Simulation summary

1. Bi3PtO7(110) slab (space group C2221): r²SCAN+rVV10 surface energy σ 0.97 J m⁻²
2. LaSi2N3Cl2 (space group R32): r²SCAN heat of formation -1.46 eV per atom